Pt2Ni (P-3m1) / DFT-r2SCAN / D(E) averaged from about 0.2 eV below to about 0.2 eV above E_F 0.753 states/eV per atom / mean Fermi velocity ⟨v_F⟩ 5.127 10⁵ m/s / spin polarization near the Fermi level -45.68 % / maximum spin magnetic moment on a single atom 1.133 μ_B